DFT results

rhombohedral CaLa3Rh8 (space group R3m) / r2SCAN / reflectance (450 nm) 51 % / reflectance (550 nm) 59 % / reflectance (633 nm) 66 % / reflectance (650 nm) 67 %
a-O-Ta (28.6 at.% Ta, balance O), In atom occupying a Ta site / HSE06 (remark: this method failed its lab check; a learned potential made the glass) / standard deviation over sites of the transition level above valence band (0/-1) 0.32 eV / standard deviation over sites of the transition level above valence band (-1/-2) 0.16 eV / standard deviation over sites of the transition level above valence band (-2/-3) 0.09 eV / standard deviation over sites of the transition level above valence band (-3/-4) 0.44 eV / standard deviation over sites of the transition level above valence band (0/-2) 0.19 eV / standard deviation over sites of the transition level above valence band (-2/-4) 0.20 eV